formula & case & functional & energy of defect formation with the Fermi level at the gap centre [eV] \\
\hline
pyrite-type MgSe$_{2}$ & S atom occupying a Se lattice site (SSe), at the chemical potential limit most favorable to the defect & r2SCAN with HSE06 band edges & 0.30 \\